Computed values

Within r²SCAN, CaB2F8 [C2/c] is found to have an electron mass (at 3° from c) of 0.72 m_e and an electron mass (across that direction) of 0.71 m_e.

AsSe2 [C2/m] was studied in r2SCAN+rVV10, where its electron mass (along b) equals 0.19 m_e, its electron mass (at 17° from the normal to the bc plane) equals 0.27 m_e and its electron mass (at 17° from c) equals 0.89 m_e.

C6H10Cu4I4N8S2 [P-1] was studied in r2SCAN+rVV10, where its electron mass (at 16° from b) equals 6.6 m_e, its electron mass (at 16° from c) equals 18 m_e and its electron mass (at 15° from the normal to the bc plane) equals 36 m_e.

the barium oxide BaO2 [C2/c] was studied in r²SCAN, where its electron mass (at 32° from c) equals 0.48 m_e, its electron mass (along b) equals 0.83 m_e and its electron mass (at 32° from the normal to the bc plane) equals 1.1 m_e.

the sodium lithium magnesium bromide Na3Li3MgBr8 [R-3m] was studied in r2SCAN+rVV10, where its electron mass (in the ab plane) equals 0.35 m_e and its electron mass (along c) equals 0.34 m_e.

Within r²SCAN, CuScW2O8 [C2/c] is found to have an electron mass (along b) of 1.8 m_e, an electron mass (at 24° from [101]) of 1.8 m_e and an electron mass (at 11° from [10−1]) of 3.8 m_e.

Within r2SCAN+rVV10, C7H6ClNS [P-1] is found to have an electron mass (normal to the ac plane) of 3.3 m_e, an electron mass (at 2° from the normal to the bc plane) of 7.7 m_e and an electron mass (along c) of 25 m_e.

Within r2SCAN+rVV10, the barium erbium silver telluride BaErAgTe3 [Cmcm] is found to have an electron mass (along a) of 0.30 m_e, an electron mass (along b) of 0.93 m_e and an electron mass (along c) of 0.96 m_e.

the lithium bismuth sulfide Li3BiS3 [R-3] was studied in r²SCAN, where its electron mass (in the ab plane) equals 1.1 m_e and its electron mass (along c) equals 0.60 m_e.

Within r2SCAN+U, the calcium silver cobalt fluoride CaAg2CoF6 [P21/c] is found to have an electron mass (at 9° from the normal to the ab plane) of 0.53 m_e and an electron mass (across that direction) of 0.51 m_e.

C7H3F3O2 [P21/c] was studied in r2SCAN+rVV10, where its electron mass (along a) equals 2.5 m_e and its electron mass (along b) equals 5.0 m_e.

Within r2SCAN+rVV10, Rb2SCl4 [I4/mmm] is found to have an electron mass (in the ab plane) of 0.63 m_e and an electron mass (along c) of 47 m_e.

Within r2SCAN+U, PrCrTeO6 [P-31c] is found to have an electron mass (in the ab plane) of 0.79 m_e and an electron mass (along c) of 1.1 m_e.

Ga2BaO3S [Imm2] was studied in r²SCAN, where its electron mass (along c) equals 0.36 m_e, its electron mass (along b) equals 0.36 m_e and its electron mass (along a) equals 0.40 m_e.

Within r²SCAN, TlCsSeO3 [P-3m1] is found to have an electron mass (in the ab plane) of 0.59 m_e and an electron mass (along c) of 0.49 m_e.

the calcium lanthanum tantalum nitride Ca2LaTaN4 [Pmn21] was studied in r²SCAN, where its electron mass (along c) equals 0.59 m_e, its electron mass (along a) equals 1.8 m_e and its electron mass (along b) equals 1.8 m_e.